Calculated properties

compound; symmetry; theory; result
Ga4 La1 Pd2 Ru1; R-3m; r2SCAN meta-GGA; "unscreened Drude plasma frequency ħω_p 4.26 eV; smallest principal value of unscreened ħω_p 2.36 eV; lowest plasmon energy 14.22 eV; solar absorptance αs (opaque) 47 %; visible light transmission (VLT) through a 10 nm film 27 %; width of the energy range where the principal components of Re ε differ in sign 0.03 eV"
Ni3 Se4; R-3m; r2SCAN+rVV10; "unscreened Drude plasma frequency ħω_p 4.16 eV; smallest principal value of unscreened ħω_p 2.86 eV; lowest plasmon energy 20.43 eV; −ε1/ε2 at 633 nm 0.80; solar absorptance αs (opaque) 34 %; visible light transmission (VLT) through a 10 nm film 30 %"
Ca2 In1 N1 Ru1; P4/mmm; r2SCAN meta-GGA; "unscreened Drude plasma frequency ħω_p 4.51 eV; smallest principal value of unscreened ħω_p 3.99 eV; lowest plasmon energy 8.74 eV; −ε1/ε2 at 633 nm 0.67; solar absorptance αs (opaque) 36 %; visible light transmission (VLT) through a 10 nm film 30 %"
ordered CuGa1.5Al0.5; P-4m2; r2SCAN meta-GGA; "unscreened Drude plasma frequency ħω_p 8.34 eV; smallest principal value of unscreened ħω_p 8.12 eV; lowest plasmon energy 14.76 eV; solar absorptance αs (opaque) 24 %; visible light transmission (VLT) through a 10 nm film 16 %; width of the energy range where the principal components of Re ε differ in sign 0.00 eV"
Al3 Co1 Hf3 Ni2; P-62m; r2SCAN meta-GGA; "unscreened Drude plasma frequency ħω_p 3.41 eV; smallest principal value of unscreened ħω_p 2.00 eV; lowest plasmon energy 16.96 eV; solar absorptance αs (opaque) 44 %; visible light transmission (VLT) through a 10 nm film 16 %; width of the energy range where the principal components of Re ε differ in sign 0.00 eV"
hexagonal Laves phase ScFe2; P6_3/mmc; r2SCAN meta-GGA; "unscreened Drude plasma frequency ħω_p 2.87 eV; smallest principal value of unscreened ħω_p 2.72 eV; lowest plasmon energy 9.03 eV; solar absorptance αs (opaque) 42 %; visible light transmission (VLT) through a 10 nm film 21 %; width of the energy range where the principal components of Re ε differ in sign 0.00 eV"
ordered SrNiAs0.5P0.5; P-6m2; r2SCAN meta-GGA; "unscreened Drude plasma frequency ħω_p 4.23 eV; smallest principal value of unscreened ħω_p 0.63 eV; lowest plasmon energy 14.12 eV; solar absorptance αs (opaque) 49 %; width of the energy range where the principal components of Re ε differ in sign 0.92 eV"
Zr4Rh7Ga6; Im-3m; r2SCAN meta-GGA; "unscreened Drude plasma frequency ħω_p 3.08 eV; lowest plasmon energy 15.21 eV; solar absorptance αs (opaque) 44 %; visible light transmission (VLT) through a 10 nm film 14 %; average imaginary part of the interband relative permittivity (800–2500 nm) 27"
Ag3 Al2 Au3; P-62m; r2SCAN meta-GGA; "unscreened Drude plasma frequency ħω_p 5.71 eV; smallest principal value of unscreened ħω_p 5.29 eV; −ε1/ε2 at 633 nm 0.53; solar absorptance αs (opaque) 30 %; visible light transmission (VLT) through a 10 nm film 19 %; width of the energy range where the principal components of Re ε differ in sign 0.00 eV"
Al4 Rh2 Zr5; Pbam; r2SCAN meta-GGA; "unscreened Drude plasma frequency ħω_p 2.66 eV; smallest principal value of unscreened ħω_p 1.37 eV; lowest plasmon energy 15.86 eV; solar absorptance αs (opaque) 41 %; visible light transmission (VLT) through a 10 nm film 19 %; width of the energy range where the principal components of Re ε differ in sign 0.00 eV"
Fe1 Mn1 V1; P3m1; r2SCAN meta-GGA; "unscreened Drude plasma frequency ħω_p 3.58 eV; smallest principal value of unscreened ħω_p 2.93 eV; lowest plasmon energy 9.77 eV; solar absorptance αs (opaque) 42 %; visible light transmission (VLT) through a 10 nm film 18 %; width of the energy range where the principal components of Re ε differ in sign 0.00 eV"
C1 Hf4 O1; P2_1/c; r2SCAN meta-GGA; "unscreened Drude plasma frequency ħω_p 2.93 eV; smallest principal value of unscreened ħω_p 2.38 eV; lowest plasmon energy 17.08 eV; solar absorptance αs (opaque) 49 %; visible light transmission (VLT) through a 10 nm film 35 %; width of the energy range where the principal components of Re ε differ in sign 0.00 eV"